Task: estimate the DFT-r2SCAN result for WCo2RuP4 in P-6m2.
Answer: energy above the ground-state hull 73 meV atom⁻¹, atomization energy per atom 5.13 eV atom⁻¹, N(E$_{F}$) 0.40 per eV per atom, unrenormalised electronic heat capacity coefficient 7.44 mJ/(mol K²), ρ 8.45 g/cm3 and spin-orbit-corrected formation energy per atom -0.460 eV atom⁻¹

Task: estimate the DFT-r2SCAN result for monoclinic Sc$_{5}$Ru in C2/m, no. 12.
Answer: energy above the ground-state hull 33 meV atom⁻¹, atomization energy per atom 4.63 eV atom⁻¹, N(E$_{F}$) 0.77 per eV per atom, unrenormalised electronic heat capacity coefficient 10.92 mJ/(mol K²) and ρ 4.06 g/cm3

Task: estimate the DFT-r2SCAN result for orthorhombic CaIr$_{2}$Ga$_{5}$ in Immm, no. 71.
Answer: energy above the ground-state hull 80 meV atom⁻¹, atomization energy per atom 4.35 eV atom⁻¹, N(E$_{F}$) 0.35 per eV per atom, unrenormalised electronic heat capacity coefficient 6.64 mJ/(mol K²), ρ 8.96 g/cm3 and spin-orbit-corrected formation energy per atom -0.522 eV atom⁻¹

Task: estimate the DFT-r2SCAN result for monoclinic CeCoC$_{2}$ in Cc, no. 9.
Answer: energy above the ground-state hull 0.0 meV atom⁻¹, atomization energy per atom 6.31 eV atom⁻¹, N(E$_{F}$) 0.65 per eV per atom, unrenormalised electronic heat capacity coefficient 6.16 mJ/(mol K²) and ρ 7.25 g/cm3

Q: What does DFT-r2SCAN give for monoclinic CaMgCu in P2$_{1}$/c, no. 14?
A: The energy above the ground-state hull is 17 meV atom⁻¹, the atomization energy per atom is 2.67 eV atom⁻¹, the N(E$_{F}$) is 0.51 per eV per atom, the unrenormalised electronic heat capacity coefficient is 3.57 mJ/(mol K²) and the ρ is 3.08 g/cm3.

Task: estimate the DFT-r2SCAN result for tetragonal MgZr$_{2}$Mn in P4/mmm, no. 123.
Answer: energy above the ground-state hull 67 meV atom⁻¹, atomization energy per atom 4.09 eV atom⁻¹, N(E$_{F}$) 0.67 per eV per atom, unrenormalised electronic heat capacity coefficient 6.28 mJ/(mol K²) and ρ 5.19 g/cm3

Task: estimate the DFT-r2SCAN result for tetragonal Sc$_{2}$ZrRu$_{5}$B$_{2}$ in P4/mbm, no. 127.
Answer: energy above the ground-state hull 71 meV atom⁻¹, atomization energy per atom 6.35 eV atom⁻¹, N(E$_{F}$) 0.65 per eV per atom, unrenormalised electronic heat capacity coefficient 15.4 mJ/(mol K²) and ρ 8.46 g/cm3

Q: What does DFT-r2SCAN give for orthorhombic Ag$_{2}$Au in Immm, no. 71?
A: The energy above the ground-state hull is 0.0 meV atom⁻¹, the atomization energy per atom is 3.12 eV atom⁻¹, the N(E$_{F}$) is 0.24 per eV per atom, the unrenormalised electronic heat capacity coefficient is 1.71 mJ/(mol K²), the ρ is 13.17 g/cm3 and the spin-orbit-corrected formation energy per atom is -0.064 eV atom⁻¹.

Q: What does r2SCAN+rVV10 give for monoclinic Sr$_{8}$PtGa$_{2}$ in C2/m, no. 12?
A: The energy above the ground-state hull is 66 meV atom⁻¹, the atomization energy per atom is 2.85 eV atom⁻¹, the N(E$_{F}$) is 0.53 per eV per atom, the unrenormalised electronic heat capacity coefficient is 13.8 mJ/(mol K²), the ρ is 3.73 g/cm3 and the spin-orbit-corrected formation energy per atom is -0.312 eV atom⁻¹.

Q: What does DFT-r2SCAN give for tetragonal La$_{2}$Zn$_{4}$GaAl$_{3}$ in P$\bar{4}$m2, no. 115?
A: The energy above the ground-state hull is 37 meV atom⁻¹, the atomization energy per atom is 3.23 eV atom⁻¹, the N(E$_{F}$) is 0.30 per eV per atom, the unrenormalised electronic heat capacity coefficient is 7.1 mJ/(mol K²) and the ρ is 5.78 g/cm3.

Task: estimate the DFT-r2SCAN result for orthorhombic Ca$_{3}$Rh$_{6}$Si$_{5}$ in Pmmn, no. 59.
Answer: energy above the ground-state hull 69 meV atom⁻¹, atomization energy per atom 5.37 eV atom⁻¹, N(E$_{F}$) 0.32 per eV per atom, unrenormalised electronic heat capacity coefficient 10.5 mJ/(mol K²) and ρ 6.11 g/cm3

Task: estimate the DFT-r2SCAN result for tetragonal La$_{2}$Cu$_{3}$AuAs$_{4}$ in P$\bar{4}$m2, no. 115.
Answer: energy above the ground-state hull 79 meV atom⁻¹, atomization energy per atom 4.17 eV atom⁻¹, N(E$_{F}$) 0.15 per eV per atom, unrenormalised electronic heat capacity coefficient 3.5 mJ/(mol K²), ρ 8.32 g/cm3 and spin-orbit-corrected formation energy per atom -0.730 eV atom⁻¹

Q: What does DFT-r2SCAN give for LaFe2B6 in Immm?
A: The energy above the ground-state hull is 97 meV atom⁻¹, the atomization energy per atom is 6.00 eV atom⁻¹, the N(E$_{F}$) is 0.29 per eV per atom, the unrenormalised electronic heat capacity coefficient is 6.12 mJ/(mol K²) and the ρ is 6.17 g/cm3.

Task: estimate the DFT-r2SCAN result for orthorhombic ZrTi in Amm2, no. 38.
Answer: energy above the ground-state hull 45 meV atom⁻¹, atomization energy per atom 5.14 eV atom⁻¹, N(E$_{F}$) 0.82 per eV per atom, unrenormalised electronic heat capacity coefficient 3.86 mJ/(mol K²) and ρ 5.66 g/cm3

Task: estimate the DFT-r2SCAN result for orthorhombic Ca$_{4}$Au$_{10}$In$_{3}$ in Cmce, no. 64.
Answer: energy above the ground-state hull 0.0 meV atom⁻¹, atomization energy per atom 3.60 eV atom⁻¹, N(E$_{F}$) 0.29 per eV per atom, unrenormalised electronic heat capacity coefficient 11.7 mJ/(mol K²), ρ 11.54 g/cm3 and spin-orbit-corrected formation energy per atom -0.667 eV atom⁻¹

Q: What does DFT-r2SCAN give for hexagonal Hf$_{3}$Ti$_{3}$NiSb$_{2}$ in P$\bar{6}$2m, no. 189?
A: The energy above the ground-state hull is 35 meV atom⁻¹, the atomization energy per atom is 5.25 eV atom⁻¹, the N(E$_{F}$) is 0.45 per eV per atom, the unrenormalised electronic heat capacity coefficient is 9.63 mJ/(mol K²), the ρ is 9.42 g/cm3 and the spin-orbit-corrected formation energy per atom is -0.484 eV atom⁻¹.